Simulation summary

r2SCAN gives HfVB4 [Immm] a convex hull distance ΔE$_{hull}$ of 77 meV atom⁻¹, a cohesive energy (E$_{coh}$) of 6.81 eV atom⁻¹, an electronic density of states at the Fermi level N(E$_F$) of 0.26 per eV per atom, a γ$_{bare}$ of 3.72 mJ/(mol K²), a mass density of 8.42 g/cm3 and a heat of formation with spin-orbit effects included of -0.846 eV atom⁻¹.
PBEsol+DMFT predicts that CuNiPt6 [I4/mmm] has a Sommerfeld coefficient of 39.192 mJ/(mol K²).